Calculated properties

## CeAg3Cl7 [Cm]
r²SCAN+rVV10 shifted to the HSE06 gap results
calculated onset energy in excess of the band gap Eg: 0.12 eV
direct optical absorption onset E_onset at 10 μm⁻¹: 1.63 eV
589 nm absorption coefficient due to k-conserving transitions: 15 per μm
photovoltaic efficiency limit of a 0.5 μm film from direct optical transitions: 29.8 %

## Tl3BiPu2Se6 [C2/m]
r²SCAN+rVV10 shifted to the HSE06 gap results
calculated onset energy in excess of the band gap Eg: 0.11 eV
direct optical absorption onset E_onset at 10 μm⁻¹: 2.56 eV
589 nm absorption coefficient due to k-conserving transitions: 3.1 per μm
photovoltaic efficiency limit of a 0.5 μm film from direct optical transitions: 27.4 %